DFT (r2SCAN) run on Au9Ag2Cu [No. 123] finished: E_above_hull = 9 meV atom⁻¹, atomisation energy per atom = 3.41 eV atom⁻¹, electronic density of states at the Fermi level N(EF) = 0.27 per eV per atom, Sommerfeld constant without mass enhancement = 7.6 mJ/(mol K²), density = 16.72 g/cc, formation energy E_f calculated with spin–orbit coupling (SOC) = -0.047 eV atom⁻¹
DFT (r2SCAN) run on Pt3MgCa2Ge4 [No. 115] finished: E_above_hull = 52 meV atom⁻¹, atomisation energy per atom = 4.60 eV atom⁻¹, electronic density of states at the Fermi level N(EF) = 0.45 per eV per atom, Sommerfeld constant without mass enhancement = 10.5 mJ/(mol K²), density = 8.46 g/cc, formation energy E_f calculated with spin–orbit coupling (SOC) = -0.749 eV atom⁻¹
DFT (r2SCAN) run on Sc3CoRu2 [P4/mmm] finished: E_above_hull = 10 meV atom⁻¹, atomisation energy per atom = 5.38 eV atom⁻¹, electronic density of states at the Fermi level N(EF) = 0.54 per eV per atom, Sommerfeld constant without mass enhancement = 7.62 mJ/(mol K²), density = 6.82 g/cc
DFT (r2SCAN) run on InNi3Mg2 [No. 194] finished: E_above_hull = 35 meV atom⁻¹, atomisation energy per atom = 3.45 eV atom⁻¹, electronic density of states at the Fermi level N(EF) = 0.55 per eV per atom, Sommerfeld constant without mass enhancement = 7.80 mJ/(mol K²), density = 6.30 g/cc
DFT (r2SCAN) run on Pd5Al2Si [Pbam] finished: E_above_hull = 30 meV atom⁻¹, atomisation energy per atom = 4.81 eV atom⁻¹, electronic density of states at the Fermi level N(EF) = 0.35 per eV per atom, Sommerfeld constant without mass enhancement = 6.56 mJ/(mol K²), density = 8.97 g/cc
r2SCAN+rVV10 run on Bi3Sn [No. 166] finished: E_above_hull = 62 meV atom⁻¹, atomisation energy per atom = 2.71 eV atom⁻¹, electronic density of states at the Fermi level N(EF) = 0.37 per eV per atom, Sommerfeld constant without mass enhancement = 3.48 mJ/(mol K²), density = 9.26 g/cc, formation energy E_f calculated with spin–orbit coupling (SOC) = 0.072 eV atom⁻¹
DFT (r2SCAN) run on LaSr12Ba3 [No. 123] finished: E_above_hull = 34 meV atom⁻¹, atomisation energy per atom = 1.95 eV atom⁻¹, electronic density of states at the Fermi level N(EF) = 1.09 per eV per atom, Sommerfeld constant without mass enhancement = 41.0 mJ/(mol K²), density = 2.92 g/cc
DFT (r2SCAN) run on ScZrIrAg [F-43m] finished: E_above_hull = 96 meV atom⁻¹, atomisation energy per atom = 5.51 eV atom⁻¹, electronic density of states at the Fermi level N(EF) = 0.78 per eV per atom, Sommerfeld constant without mass enhancement = 7.36 mJ/(mol K²), density = 9.83 g/cc, formation energy E_f calculated with spin–orbit coupling (SOC) = -0.581 eV atom⁻¹